Calculations on SrAl12O19 [P63mc] with r2SCAN meta-GGA yield a C11 of 439 GPa, a C12 of 164 GPa, a C13 of 98.0 GPa, a C33 of 309 GPa and a C44 of 112 GPa.
With r2SCAN meta-GGA, we obtain for ZnCN2 [I-42d] an average self-force constant of Zn of 164 N/m, an average self-force constant of C of 898 N/m and an average self-force constant of N of 537 N/m.